Simulation summary

[r2SCAN] tetragonal ThSbN (I4/mmm): total magnetic moment = 0.00 μB per formula unit
[r2SCAN] trigonal Sc6Mg2H11 (P3m1): total magnetic moment = 0.00 μB per formula unit
[r2SCAN+U] rhombohedral Co2V3O8 (R-3): total magnetic moment = 3.00 μB per formula unit
[r2SCAN] orthorhombic LaSc2Si4 (Immm): total magnetic moment = 0.00 μB per formula unit